Simulation summary

- chalcopyrite AgGaS2 (I-42d), Co on Ga's site, in the growth that favours it most: r2SCAN with HSE06 band edges formation energy with Fermi level at valence band top (charge +2) 0.73 eV, formation energy with Fermi level at valence band top (charge +1) 0.84 eV, formation energy with Fermi level at valence band top (charge 0) 0.68 eV, formation energy with Fermi level at valence band top (charge -1) 1.57 eV, formation energy with Fermi level at valence band top (charge -2) 4.47 eV
- CsBiCr2O8 (P-3): r2SCAN hole mass (in the ab plane) 5.6 m_e, hole mass (along c) 9.4 m_e
- GaLiSSe (I2_12_12_1, no. 24): PET-OMAD-S+D3(BJ) (machine-learned potential) shear modulus (Hill average) 17.45 GPa, Young's modulus (Hill average) 46.44 GPa, highest zone-centre vibration of the computed cell 414.0 cm⁻¹, Poisson's ratio (Hill average) 0.330, longitudinal speed of sound in a polycrystal 4.241 km/s, transverse speed of sound in a polycrystal 2.135 km/s
- CaMgAgIn (F-43m): r2SCAN plasma frequency 5.73 eV, rms Fermi velocity 7.60 ×10⁵ m/s, resistivity times mean free path 12.5 ×10⁻¹⁶ Ω m²
- Cu2GeTe2.267Se0.733 (Imm2, no. 44), random mixed crystal: r2SCAN+rVV10 energy of formation -0.13 eV per atom
- AuYBaSe3 (Cmcm, no. 63): r2SCAN+rVV10 energy above hull 16 meV/atom, cohesive energy 4.83 eV/atom, density 6.92 g/cm³, formation energy with spin-orbit coupling -1.750 eV/atom
- Y2ScIn2 (Immm): r2SCAN colour CIELAB (L*) 72, colour CIELAB (a*) 5, colour CIELAB (b*) 8, colour CIELAB (C*) 10
- Ni(H2PO4)2·2H2O (P2_1/c, no. 14): r2SCAN+U+rVV10 hole mass (along b) 2.7 m_e, hole mass (at 2° from c) 3.6 m_e, hole mass (at 2° from the normal to the bc plane) 16 m_e
- Ba2OsN4 (P21/m): r2SCAN shifted to the HSE06 gap onset of direct absorption at 1 per μm 3.23 eV, calculated onset above band gap 0.13 eV, onset of direct absorption at 10 per μm 3.46 eV, direct absorption at 589 nm 0.00 per μm, efficiency of an ideal solar cell 0.5 μm thick by direct absorption 2.6 %
- CuBa2O3 (Immm, no. 71): r2SCAN+U density 6.27 g/cm³, energy above competing phases -24 meV/atom
- KPHSe3 (C2/m, no. 12): r2SCAN+rVV10 energy of formation -0.51 eV per atom
- MgSiSe3 (Cm, no. 8): r2SCAN shear modulus 14 GPa, Young's modulus 36 GPa
- CuGaS2O8 (C2/m, no. 12): r2SCAN highest polar longitudinal frequency 1271 cm-1
- PtFe3 (Pmmm, no. 47): r2SCAN with spin–orbit coupling magnetic anisotropy constant 0.61 MJ/m³, magnetic anisotropy energy 0.066 meV per magnetic atom, magnetic anisotropy field 0.75 T, magnetic hardness parameter 0.43, bound on the energy product 784 kJ/m³, spin magnetisation 2.07 T [expt.: PtFe3 (Cu3Au type, Pm-3m): saturation moment per atom 2.24 μB (0 K, ordered state)]
- PtBaTeO6 (P312, no. 149), temperature: 300 K: r2SCAN frequency below which heat is carried (50%) 67 cm-1, frequency below which heat is carried (90%) 176 cm-1
- PbS2 (Pa-3, no. 205): r2SCAN and r2SCAN+rVV10 (remark: has imaginary modes) electronic permittivity 8.77, refractive index 2.96, birefringence 0.000, reflectance below the gap 0.245, electronic polarisability 14.1 Å³ per formula unit, highest polar longitudinal frequency 189 cm-1